Simulation summary

orthorhombic CaPb₃Te₄ (No. 65); AMSET without the carriers' screening of phonons (r²SCAN's bands fitted to HSE06's, with spin-orbit coupling); AMSET hole drift mobility at T = 600 K: 57 cm2/V·s; p-type PF_max (AMSET, 600 K): 10.2 μW/(cm K²); Seebeck coefficient calculated with AMSET at 600 K and a hole concentration of 10¹⁹ cm⁻³: 258 μV/K; dimensionless figure of merit at 600 K, optimized over hole concentration, for an assumed phonon thermal conductivity: 0.33; hole drift mobility along the second-best axis at T = 600 K from AMSET: 57 cm2/V·s; 1/τ_POP (holes, pure crystal, 600 K): 135.9 per ps